{"compound": "WScBe2S3O3", "space_group": "#1", "method": "PET-OMAD-S (machine-learned potential)", "unit cell volume (Z = 1) [Å³]": 129.8}
{"compound": "layered perovskite Cs3Sb2Br9", "method": "DFT-PBEsol", "unit cell volume (14 atoms) [Å³]": 514.8}
{"compound": "scheelite WCaO4", "method": "DFT-PBE", "unit cell volume (Z = 4) [Å³]": 325.5}
{"compound": "NO2I", "space_group": "#11", "method": "r2SCAN+D4", "unit cell volume (Z = 2) [Å³]": 169.0}
{"compound": "Pb8S7Se", "space_group": "#10", "method": "vdW-DF-cx", "unit cell volume (16 atoms) [Å³]": 428.5}
{"compound": "Nb2Hf3O10", "space_group": "#139", "method": "SCAN", "unit cell volume (Z = 2) [Å³]": 315.7, "volume per atom [Å³]": 10.52}
{"compound": "MgTe", "space_group": "#8", "method": "vdW-DF-cx", "unit cell volume (12 atoms) [Å³]": 412.7}
{"compound": "PbCs2Sb2", "space_group": "#72", "method": "DFT-PBEsol", "unit cell volume (20 atoms) [Å³]": 944.3, "volume per atom [Å³]": 47.21}
{"compound": "CdGeN2", "space_group": "I-42d", "method": "r2SCAN+D3(BJ)", "unit cell volume [Å³]": 206.6, "number of atoms in the cell": 16}
{"compound": "AgNiCo2", "space_group": "#160", "method": "DFT-PBEsol", "unit cell volume (hexagonal axes, Z = 3) [Å³]": 144.8}
{"compound": "FeCo2Si", "space_group": "#63", "method": "DFT-r2SCAN", "unit cell volume (16 atoms) [Å³]": 176.3}
{"compound": "BiSb3Se2Te3S", "space_group": "#8", "method": "PBE+D4", "unit cell volume (20 atoms) [Å³]": 588.6}